r2SCAN run on triclinic titanium tin ruthenium oxide Ti₁₆Sn₃RuO₄₀ [P1] finished: bulk modulus K = 203 GPa
PBEsol run on orthorhombic intermetallic TiNb₂Mo₃ [Cmmm] finished: bulk modulus K = 216 GPa
r2SCAN run on Ag4Cd4Ga3AlTe6Se6 [P1] finished: bulk modulus K = 48 GPa
r²SCAN+U run on Ni18MnO20 [I4/mmm] finished: bulk modulus K = 201 GPa
r2SCAN run on tetragonal intermetallic ThSc₂Mg [P4/mmm] finished: bulk modulus K = 50 GPa
r²SCAN+rVV10 run on monoclinic C₂H₁₀MgN₈O₄ [P2₁/c] finished: bulk modulus K = 30 GPa
r2SCAN run on cubic intermetallic YGa₃ [Pm-3m] finished: bulk modulus K = 73 GPa
r2SCAN run on tetragonal intermetallic Rh₉Ir₂Cu [P4/mmm] finished: bulk modulus K = 283 GPa
r2SCAN run on RbCO2N6 [P-1] finished: bulk modulus K = 17 GPa
HSE06 run on Ti4CoCuAl4 [Amm2] finished: bulk modulus K = 130 GPa
r2SCAN run on bixbyite-type Tm₂S₃ finished: bulk modulus K = 74 GPa
r2SCAN run on tetragonal intermetallic ZrTaMn₂ [P4/mmm] finished: bulk modulus K = 190 GPa
PBEsol run on BeHg3SeTe3 [R3m] finished: bulk modulus K = 47 GPa
r2SCAN run on Pt9Zn2In [P4/mmm] finished: bulk modulus K = 230 GPa
r2SCAN run on tetragonal intermetallic BaLaMg₂Ni [P4/mmm] finished: bulk modulus K = 35 GPa
r2SCAN run on KLiS [P63/mmc] finished: bulk modulus K = 30 GPa
r2SCAN run on monoclinic titanium tungsten phosphide TiW₃P₄ [Pm] finished: bulk modulus K = 189 GPa
r2SCAN run on hexagonal Cd₄CeSr₄LiAs₇ [P6₃/mmc] finished: bulk modulus K = 53 GPa
r2SCAN run on monoclinic manganese niobium vanadium selenide MnNbVSe₄ [Cm] finished: bulk modulus K = 61 GPa
PBEsol run on orthorhombic TaAg₃Se₂Te₂ [Cmm2] finished: bulk modulus K = 24 GPa
r2SCAN run on orthorhombic intermetallic SrPtGa₃ [Cmcm] finished: bulk modulus K = 80 GPa
r2SCAN run on LaAu3 [Fm-3m] finished: bulk modulus K = 91 GPa
r2SCAN run on orthorhombic intermetallic YCrFe₁₁ [Imm2] finished: bulk modulus K = 136 GPa
r2SCAN run on ZrTiN [Pmmn] finished: bulk modulus K = 162 GPa